DFT results

formula	symmetry	functional	remark	Au4Ag–Cu4Ag mixing energy (Immm endmembers as reference) [meV/atom]
Cu3AuAg	C2/c	BEEF-vdW	doubtful	-0.145